Crystal & Symmetry & Functional & Result \\
\hline
Pb5Se4Te & I4/mmm & HSE06 & unit-cell volume 609.8 Å³; number of formula units Z 2 \\
monoclinic Ba2 Br1 P7 & P2$_{1}$/m, #11 & r²SCAN+rVV10 & unit cell volume (Z = 2) 512.4 Å³ \\
tetragonal AlInN$_{2}$ (aluminum indium nitride) & P-4m2, #115 & PET-OMat-S (machine-learned potential) & cell volume 52.47 Å³; number of formula units Z 1 \\
rhombohedral Al5 P3 Sb2 & R3m, #160 & PET-OMat-S (machine-learned potential) & conventional cell volume (hexagonal axes) 728.9 Å³; number of formula units Z 3; volume per atom 24.30 Å³ \\